Simulation summary

crystal & symmetry & system & functional & remark & result & experiment \\
\hline
Sc2Pd2Ag & P4/mbm, No. 127 & neutral scandium vacancy, 30-site supercell, all Δμ = 0 relative to the elemental phases & r2SCAN+SOC & doubtful: it includes the strain energy of another functional's geometry & defect formation energy 2.47 eV & - \\
Ag2GeSe2S & Cmc21, No. 36 & holes & HSE06 with spin–orbit coupling & - & Seebeck coefficient at 900 K (doping 1e+18 per cm³) 652 μV/K; Seebeck coefficient at 900 K (doping 1e+19 per cm³) 479 μV/K; Seebeck coefficient at 900 K (doping 1e+20 per cm³) 287 μV/K; Seebeck coefficient at 900 K (doping 1e+21 per cm³) 138 μV/K & - \\
Ca2Ge3O8 & C2/m & Ge on Ca's site & r2SCAN with HSE06 band edges & further charges may be stable & zero phonon line (hole capture at charge 0) 2.54 eV; relaxation energy (hole capture at charge 0) 1.16 eV; mean phonon energy (hole capture at charge 0) 61 meV; lower bound on the Huang Rhys factor (hole capture at charge 0) 19.2; classical barrier to nonradiative capture (hole capture at charge 0) 0.41 eV; emission peak if radiative (hole capture at charge 0) 1.38 eV & - \\
melt-quenched amorphous Ge32Se43S25 & - & - & r2SCAN+rVV10 & a learned potential made the glass; this method failed its lab check; its conductivities tend to be low & Allen-Feldman thermal conductivity at 300 K 0.153 W/(m K); thermal diffusivity at 300 K 0.121 mm²/s & - \\
SrSi(BO3)2 & R-3, No. 148 & - & DFT (r2SCAN) & - & field gradient Vzz (B) 2.86 ×10²¹ V/m²; field gradient's asymmetry (B) 0.00; quadrupole coupling size (B) 2.80 MHz; highest NQR line (B) 1.40 MHz; field gradient Vzz (O) 8.41 ×10²¹ V/m²; field gradient's asymmetry (O) 0.86 & - \\
Zr6CuSb2 & P-62m & - & DFT (r2SCAN) & - & plasma frequency 2.82 eV; rms Fermi velocity 2.92 ×10⁵ m/s; resistivity times mean free path 18.7 ×10⁻¹⁶ Ω m²; lowest plasma frequency 1.75 eV; highest plasma frequency 4.21 eV; resistivity times mean free path along best axis 8.50 ×10⁻¹⁶ Ω m² & - \\
Fe2PtGe & P4/mmm, No. 123 & - & DFT (r2SCAN) & - & plasma frequency 5.65 eV; rms Fermi velocity 5.35 ×10⁵ m/s; resistivity times mean free path 9.95 ×10⁻¹⁶ Ω m²; lowest plasma frequency 4.67 eV; highest plasma frequency 6.09 eV; resistivity times mean free path along best axis 9.19 ×10⁻¹⁶ Ω m² & - \\
Rb2AgYF6 & P21/c, No. 14 & - & DFT (r2SCAN) & - & field gradient Vzz (Rb) -2.31 ×10²¹ V/m²; field gradient's asymmetry (Rb) 0.67; quadrupole coupling size (Rb) 7.45 MHz; highest NQR line (Rb) 4.00 MHz; field gradient Vzz (Ag) -0.77 ×10²¹ V/m²; field gradient's asymmetry (Ag) 0.96 & - \\
Pd2AgSn4 & R-3m & - & r2SCAN+D3(BJ) & doubtful & density of states within about 0.2 eV of the Fermi level 0.349 states/eV per atom & - \\
AuInTe2 & I-42m, No. 121 & - & hybrid DFT (HSE06) & - & calculated band gap 1.82 eV & - \\
LaFCl2 & P63/mmc, No. 194 & - & HSE06+D3 & - & volume 24.5 Å³/atom & - \\
WMoO6 & - & sheet, -0.8% biaxial strain in its plane & HSE06+BSE & - & binding energy of the lowest direct exciton 1.077 eV; energy of the lowest bright exciton 2.537 eV & - \\
NaFeO2 & Pna21 & - & r2SCANh & - & energy of formation -1.87 eV/atom & formation enthalpy -1.809 eV/atom (orthorhombic, 298 K) \\
Rb2Pu(BO3)2 & R-3m, No. 166 & - & r2SCAN+U & - & mean Bader charge (Rb) 0.86 e; mean Bader charge (Pu) 2.57 e; mean Bader charge (B) 2.41 e; mean Bader charge (O) -1.52 e & - \\
Zr2Ni9Ge & P4/mmm, No. 123 & - & DFT (r2SCAN) & - & permittivity at 633 nm (ε1) -7.1; permittivity at 633 nm (ε2) 36 & - \\
ZnGa2SiAs4 & I-42m, No. 121 & - & DFT (r2SCAN) & signs depend on the cell's orientation & second-harmonic coefficient (d14) -98.9 pm/V & - \\